When a Ho3Cu7Si4(112) slab (C2/m, No. 12) is calculated with DFT-r2SCAN, the work function is 4.0 eV.
We ran DFT-r2SCAN on a Ti3Ta2C4(31-2) slab (C2/m, No. 12) and found that its work function is 4.0 eV.
When the (01-11) surface of Sc3ZnGa2 (P-3m1) is calculated with DFT-r2SCAN, the work function is 3.8 eV.
We ran DFT-r2SCAN on a half-Heusler DyPtSb(311) slab (terminated by a half-occupied layer of Pt over Dy) and found that its work function is 3.0 eV.